Computed values

Calculations on NaIn2GaI4 [P2/m, No. 10] (uniaxially strained by +0.75% along [001]) with DFT-PBEsol yield a min. optical phonon freq. at Γ (imag. as negative) of 22.50 cm-1.
With MACE-MPA-0 (machine-learned potential), we obtain for B3AlPSb3 [R3m, No. 160] a min. optical phonon freq. at Γ (imag. as negative) of 52.62 cm-1.